First-principles data

Y<sub>3</sub>IrIn<sub>3</sub>Ge<sub>2</sub> (yttrium iridium indium germanide) (P-62m, No. 189); r2SCAN meta-GGA; 5p-projected electron count per In site in the occupied bands 2.1; mean energy of the filled indium 5p states measured from the Fermi level -3.82 eV; 4s-projected electron count per Ge site in the occupied bands 1.3; mean energy of the filled germanium 4s states measured from the Fermi level -9.22 eV; 4p-projected electron count per Ge site in the occupied bands 3.1; mean energy of the filled germanium 4p states measured from the Fermi level -3.13 eV
antiferrodistortive SrTiO<sub>3</sub>; r2SCAN meta-GGA; 3d-projected electron count per Ti site in the occupied bands 2.0; occupied Ti 3d band center relative to the valence band maximum -3.35 eV; 2p-projected electron count per O site in the occupied bands 5.1; occupied O 2p band center relative to the valence band maximum -2.26 eV
Fr2NaInAs2 (Ibam); r2SCAN+rVV10; 5s-projected electron count per In site in the occupied bands 1.1; occupied In 5s band center relative to the valence band maximum -5.33 eV; 5p-projected electron count per In site in the occupied bands 1.8; 4s-projected electron count per As site in the occupied bands 1.7; occupied As 4s band center relative to the valence band maximum -9.53 eV; 4p-projected electron count per As site in the occupied bands 4.3
La<sub>2</sub>CuSi (lanthanum copper silicide) (Amm2, No. 38); r2SCAN meta-GGA; 3p-projected electron count per Si site in the occupied bands 3.1; mean energy of the filled silicon 3p states measured from the Fermi level -1.97 eV
La2InF2 (I4/mmm); r2SCAN meta-GGA; 5p-projected electron count per In site in the occupied bands 2.3; mean energy of the filled indium 5p states measured from the Fermi level -1.28 eV; 2p-projected electron count per F site in the occupied bands 5.5; mean energy of the filled fluorine 2p states measured from the Fermi level -8.12 eV
C18H20 (P21/c); r2SCAN+rVV10; 2p-projected electron count per C site in the occupied bands 3.2; occupied C 2p band center relative to the valence band maximum -4.41 eV; 1s-projected electron count per H site in the occupied bands 0.7; occupied H 1s band center relative to the valence band maximum -4.69 eV
Bi<sub>2</sub>FeO<sub>6</sub> (bismuth iron oxide) (P321, No. 150); r2SCAN+U; 2p-projected electron count per O site in the occupied bands 5.0; mean energy of the filled oxygen 2p states measured from the Fermi level -3.29 eV
CaPd<sub>3</sub>F<sub>9</sub> (calcium palladium fluoride) (Cc, No. 9); r2SCAN meta-GGA; 4d-projected electron count per Pd site in the occupied bands 8.2; occupied Pd 4d band center relative to the valence band maximum -2.01 eV; 2p-projected electron count per F site in the occupied bands 5.6; occupied F 2p band center relative to the valence band maximum -4.08 eV
BiTaO<sub>4</sub> (bismuth tantalum oxide) (C2/c, No. 15); r2SCAN meta-GGA; 2p-projected electron count per O site in the occupied bands 4.9; occupied O 2p band center relative to the valence band maximum -2.74 eV
NdCrGe3 (P63/mmc); r2SCAN meta-GGA; 4p-projected electron count per Ge site in the occupied bands 2.8; mean energy of the filled germanium 4p states measured from the Fermi level -3.65 eV
SrCu<sub>5</sub>Zn<sub>7</sub> intermetallic (Imm2, No. 44); r2SCAN meta-GGA; 3d-projected electron count per Cu site in the occupied bands 9.8; mean energy of the filled copper 3d states measured from the Fermi level -3.29 eV; 3d-projected electron count per Zn site in the occupied bands 10; mean energy of the filled zinc 3d states measured from the Fermi level -7.63 eV
RbSrFe<sub>2</sub>Br<sub>8</sub> (rubidium strontium iron bromide) (P1, No. 1); r2SCAN+U+rVV10; 4p-projected electron count per Rb site in the occupied bands 6.0; occupied Rb 4p band center relative to the valence band maximum -9.95 eV; 3d-projected electron count per Fe site in the occupied bands 6.1; occupied Fe 3d band center relative to the valence band maximum -5.02 eV; 4p-projected electron count per Br site in the occupied bands 5.6; occupied Br 4p band center relative to the valence band maximum -2.31 eV
ordered Ba<sub>0.5</sub>Sr<sub>0.5</sub>In<sub>2</sub> (P-6m2, No. 187); r2SCAN meta-GGA; 5p-projected electron count per Ba site in the occupied bands 5.9; mean energy of the filled barium 5p states measured from the Fermi level -14.08 eV; 5s-projected electron count per In site in the occupied bands 1.2; mean energy of the filled indium 5s states measured from the Fermi level -5.83 eV; 5p-projected electron count per In site in the occupied bands 2.5; mean energy of the filled indium 5p states measured from the Fermi level -2.33 eV
Fe<sub>2</sub>Rh<sub>3</sub>Cu intermetallic (P4/mmm, No. 123); r2SCAN meta-GGA; 3d-projected electron count per Fe site in the occupied bands 6.4; mean energy of the filled iron 3d states measured from the Fermi level -3.61 eV; 4d-projected electron count per Rh site in the occupied bands 8.4; mean energy of the filled rhodium 4d states measured from the Fermi level -2.61 eV; 3d-projected electron count per Cu site in the occupied bands 9.7; mean energy of the filled copper 3d states measured from the Fermi level -2.33 eV
Au<sub>2</sub>Zn<sub>3</sub>Sn<sub>2</sub> intermetallic (P6<sub>3</sub>/mmc, No. 194); r2SCAN meta-GGA; 5d-projected electron count per Au site in the occupied bands 9.6; mean energy of the filled gold 5d states measured from the Fermi level -5.71 eV; 3d-projected electron count per Zn site in the occupied bands 10; mean energy of the filled zinc 3d states measured from the Fermi level -8.01 eV; 5s-projected electron count per Sn site in the occupied bands 1.7; mean energy of the filled tin 5s states measured from the Fermi level -7.39 eV
CaLaRhCu intermetallic (Amm2, No. 38); r2SCAN meta-GGA; 5d-projected electron count per La site in the occupied bands 2.3; mean energy of the filled lanthanum 5d states measured from the Fermi level -2.17 eV; 4f-projected electron count per La site in the occupied bands 0.2; mean energy of the filled lanthanum 4f states measured from the Fermi level -1.95 eV; 4d-projected electron count per Rh site in the occupied bands 8.6; mean energy of the filled rhodium 4d states measured from the Fermi level -2.17 eV
C<sub>2</sub>H<sub>10</sub>F<sub>10</sub>N<sub>2</sub>Np<sub>2</sub> (C2/c, No. 15); r2SCAN+rVV10; 5f-projected electron count per Np site in the occupied bands 3.6; occupied Np 5f band center relative to the valence band maximum -0.87 eV; 2p-projected electron count per C site in the occupied bands 2.9; occupied C 2p band center relative to the valence band maximum -5.75 eV; 2p-projected electron count per F site in the occupied bands 5.5; occupied F 2p band center relative to the valence band maximum -3.97 eV
Ba<sub>2</sub>PrSbO<sub>6</sub> (Fm-3m, No. 225); r2SCAN meta-GGA; 5p-projected electron count per Ba site in the occupied bands 5.9; occupied Ba 5p band center relative to the valence band maximum -11.06 eV; 5d-projected electron count per Pr site in the occupied bands 1.5; occupied Pr 5d band center relative to the valence band maximum -2.33 eV; 5s-projected electron count per Sb site in the occupied bands 0.7; occupied Sb 5s band center relative to the valence band maximum -6.96 eV
ErCuS<sub>2</sub> (erbium copper sulfide) (Pnma, No. 62); r2SCAN meta-GGA; 5d-projected electron count per Er site in the occupied bands 1.9; 3d-projected electron count per Cu site in the occupied bands 9.7; occupied Cu 3d band center relative to the valence band maximum -1.85 eV; 3p-projected electron count per S site in the occupied bands 4.8; occupied S 3p band center relative to the valence band maximum -3.31 eV
Sr2Pb2GdCu3O8 (P4/mmm); r2SCAN+U; 6s-projected electron count per Pb site in the occupied bands 1.8; occupied Pb 6s band center relative to the valence band maximum -6.65 eV; 6p-projected electron count per Pb site in the occupied bands 1.2; occupied Pb 6p band center relative to the valence band maximum -3.24 eV; 5d-projected electron count per Gd site in the occupied bands 1.2; occupied Gd 5d band center relative to the valence band maximum -3.71 eV
Sc<sub>4</sub>PdPt<sub>2</sub>Au intermetallic (R-3m, No. 166); r2SCAN meta-GGA; 5d-projected electron count per Au site in the occupied bands 9.6; mean energy of the filled gold 5d states measured from the Fermi level -5.44 eV
Sc<sub>4</sub>NbZn<sub>5</sub> intermetallic (P4/mmm, No. 123); r2SCAN meta-GGA; 3d-projected electron count per Sc site in the occupied bands 2.2; mean energy of the filled scandium 3d states measured from the Fermi level -1.62 eV; 4d-projected electron count per Nb site in the occupied bands 4.8; mean energy of the filled niobium 4d states measured from the Fermi level -1.90 eV; 3d-projected electron count per Zn site in the occupied bands 9.9; mean energy of the filled zinc 3d states measured from the Fermi level -7.30 eV
NH<sub>4</sub>B<sub>3</sub>O<sub>5</sub> (C2/c, No. 15); r2SCAN meta-GGA; 2p-projected electron count per N site in the occupied bands 4.2; occupied N 2p band center relative to the valence band maximum -6.90 eV; 1s-projected electron count per H site in the occupied bands 0.5; occupied H 1s band center relative to the valence band maximum -7.07 eV; 2p-projected electron count per B site in the occupied bands 1.1; occupied B 2p band center relative to the valence band maximum -5.31 eV
YMnPdSi<sub>2</sub> (yttrium manganese palladium silicide) (I-4m2, No. 119); r2SCAN meta-GGA; 3p-projected electron count per Si site in the occupied bands 3.2; mean energy of the filled silicon 3p states measured from the Fermi level -3.59 eV
Sr<sub>3</sub>Al<sub>2</sub>TiO<sub>8</sub> (strontium aluminum titanium oxide) (P-3m1, No. 164); r2SCAN meta-GGA; 3p-projected electron count per Al site in the occupied bands 0.7; occupied Al 3p band center relative to the valence band maximum -3.09 eV; 3d-projected electron count per Ti site in the occupied bands 2.0; occupied Ti 3d band center relative to the valence band maximum -3.96 eV; 2p-projected electron count per O site in the occupied bands 5.2; occupied O 2p band center relative to the valence band maximum -2.38 eV
Pd<sub>6</sub>Pt<sub>3</sub>Zn intermetallic (P2<sub>1</sub>/m, No. 11); r2SCAN meta-GGA; 4d-projected electron count per Pd site in the occupied bands 9.3; mean energy of the filled palladium 4d states measured from the Fermi level -2.69 eV; 5d-projected electron count per Pt site in the occupied bands 9.0; mean energy of the filled platinum 5d states measured from the Fermi level -3.02 eV; 3d-projected electron count per Zn site in the occupied bands 10; mean energy of the filled zinc 3d states measured from the Fermi level -7.01 eV
P5UY4 (Immm, No. 71); r2SCAN meta-GGA; 4d-projected electron count per Y site in the occupied bands 2.0; 6d-projected electron count per U site in the occupied bands 2.6; 5f-projected electron count per U site in the occupied bands 2.9; mean energy of the filled uranium 5f states measured from the Fermi level -0.79 eV; 3p-projected electron count per P site in the occupied bands 3.9; mean energy of the filled phosphorus 3p states measured from the Fermi level -2.68 eV
MnNi3Pt12 (P4/mmm); r2SCAN meta-GGA; 3d-projected electron count per Mn site in the occupied bands 5.4; mean energy of the filled manganese 3d states measured from the Fermi level -3.07 eV; 3d-projected electron count per Ni site in the occupied bands 8.7; mean energy of the filled nickel 3d states measured from the Fermi level -1.98 eV; 5d-projected electron count per Pt site in the occupied bands 9.0; mean energy of the filled platinum 5d states measured from the Fermi level -3.61 eV
Na5AgO4 (C2/m); r2SCAN meta-GGA; 4d-projected electron count per Ag site in the occupied bands 9.1; occupied Ag 4d band center relative to the valence band maximum -4.02 eV; 2p-projected electron count per O site in the occupied bands 5.2; occupied O 2p band center relative to the valence band maximum -1.06 eV
Cd<sub>2</sub>ZnTeO<sub>6</sub> (R3, No. 146); r2SCAN meta-GGA; 4d-projected electron count per Cd site in the occupied bands 9.9; occupied Cd 4d band center relative to the valence band maximum -6.35 eV; 3d-projected electron count per Zn site in the occupied bands 9.9; occupied Zn 3d band center relative to the valence band maximum -4.21 eV; 5s-projected electron count per Te site in the occupied bands 0.7; occupied Te 5s band center relative to the valence band maximum -9.59 eV
UPdIn intermetallic (P-62m, No. 189); r2SCAN meta-GGA; 6d-projected electron count per U site in the occupied bands 2.5; mean energy of the filled uranium 6d states measured from the Fermi level -2.52 eV; 5f-projected electron count per U site in the occupied bands 3.0; mean energy of the filled uranium 5f states measured from the Fermi level -0.53 eV; 4d-projected electron count per Pd site in the occupied bands 9.1; mean energy of the filled palladium 4d states measured from the Fermi level -3.67 eV
Pd<sub>4</sub>Pt<sub>4</sub>Sb (palladium platinum antimonide) (I4/mmm, No. 139); r2SCAN meta-GGA; 5p-projected electron count per Sb site in the occupied bands 3.0; mean energy of the filled antimony 5p states measured from the Fermi level -5.27 eV